First-principles data

FeAl8(AsO4)9 [C2] by r2SCAN+U -> volume of the unit cell (Z = 2) 1496 Å³, volume per atom 13.85 Å³